{"formula": "Pd-Co-Ni compound PdCo2Ni", "sg": "#11", "xc": "DFT-PBEsol", "unit-cell volume [Å³]": 92.40, "number of formula units Z": 2}
{"formula": "CdFCl", "sg": "R-3m", "xc": "SevenNet-0+D3(BJ) (machine-learned potential)", "unit cell volume (hexagonal axes, 18 atoms) [Å³]": 355.3}
{"formula": "Sc-Co-Pd compound ScCo4Pd", "sg": "#186", "xc": "DFT (r2SCAN)", "unit cell volume [Å³]": 156.5, "number of formula units Z": 2}
{"formula": "Rb3Lu2InO6", "sg": "C2/m", "xc": "hybrid DFT (HSE06)", "conventional cell volume (Z = 2) [Å³]": 386.6}
{"formula": "Pb3SnS4 (lead tin sulfide)", "sg": "#12", "xc": "MACE-MPA-0 (machine-learned potential)", "volume of the unit cell (16 atoms) [Å³]": 427.1}
{"formula": "Ni-Mg compound NiMg3", "sg": "#221", "xc": "DFT-PBEsol", "conventional cell volume [Å³]": 69.00, "number of atoms in the cell": 4, "volume per atom [Å³]": 17.25}
{"formula": "Al4PAsSb2", "sg": "#156", "xc": "hybrid DFT (HSE06)", "cell volume V [Å³]": 202.8, "number of formula units Z": 1}
{"formula": "V-Cu compound V7Cu", "sg": "#229", "xc": "DFT (r2SCAN)", "cell volume V [Å³]": 207.6, "number of formula units Z": 2}
{"formula": "RbDyTe2 (rubidium dysprosium telluride)", "sg": "#166", "xc": "hybrid DFT (HSE06)", "volume of the conventional unit cell (hexagonal axes, 12 atoms) [Å³]": 450.0}
{"formula": "Fe2Mn2O7", "sg": "Fdd2", "xc": "PBE+U", "volume of the conventional unit cell (Z = 8) [Å³]": 1148, "volume per atom [Å³]": 13.05}
{"formula": "Nb-Mo compound NbMo6", "sg": "#166", "xc": "DFT (r2SCAN)", "unit-cell volume (hexagonal axes) [Å³]": 334.5, "number of formula units Z": 3}
{"formula": "In4GeS3", "sg": "I4/mmm", "xc": "N12", "conventional cell volume (16 atoms) [Å³]": 346.8}
{"formula": "Ag3AlB8 (silver aluminum boride)", "sg": "#191", "xc": "DFT (LDA)", "volume of the unit cell (Z = 1) [Å³]": 114.5, "volume per atom [Å³]": 9.538}
{"formula": "Hf4Pt3Au", "sg": "Pm", "xc": "DFT (r2SCAN)", "volume of the conventional unit cell (8 atoms) [Å³]": 151.6}
{"formula": "Rb2HgSnTe4 (rubidium mercury tin telluride)", "sg": "#121", "xc": "r²SCAN+rVV10", "volume of the unit cell [Å³]": 576.3, "number of atoms in the cell": 16}
{"formula": "Hf3SnO8 (hafnium tin oxide)", "sg": "#115", "xc": "DFT-PBEsol", "conventional cell volume [Å³]": 131.9, "number of atoms in the cell": 12}